Calculated properties

- YPd6Al (P4/mmm): GGA-PBEsol electron-phonon resistivity at 300 K 22.9 uOhm cm
- MgBr2 (R-3m): r2SCAN+rVV10 electron effective mass m* 0.30 m_0
- Ca2La2Ir (P2/m): optB88-vdW density of states within about 0.4 eV of the Fermi energy 0.911 states/eV per atom
- LaMn5Si3 (Cmcm): r²SCAN La 5d electron count per atom (filled states) 2.2, lanthanum 5d band centre (filled states only, Fermi level at zero) -2.76 eV, La 4f electron count per atom (filled states) 0.2, lanthanum 4f band centre (filled states only, Fermi level at zero) -1.64 eV, Mn 3d electron count per atom (filled states) 5.7, manganese 3d band centre (filled states only, Fermi level at zero) -2.93 eV
- Hf/Ge(111) Schottky junction: r²SCAN interfacial energy γ -0.968 J/m2
- 4H-SiC (P63mc), O on C's site next to interstitial F: HSE total magnetic moment in charge state +1 0 Bohr magnetons, total magnetic moment in charge state 0 1 Bohr magnetons
- AgInS2 (Pmn21): r2SCAN+rVV10 plasma energy ħω_p 0.51 eV, root-mean-square Fermi velocity 2.61 ×10⁵ m/s, ρ_0 × λ 579 ×10⁻¹⁶ Ω m², ħω_p,min 0.34 eV, Drude plasma energy (maximum over directions) 0.67 eV, ρ_0λ along the best axis 297 ×10⁻¹⁶ Ω m²
- silicon(IV) fluoride (SiF4) (I-43m): HSE06+BSE E_b (lowest direct exciton) 3.757 eV, spectral position of the lowest-energy bright exciton 8.061 eV, BSE refractive index at 589 nm 1.351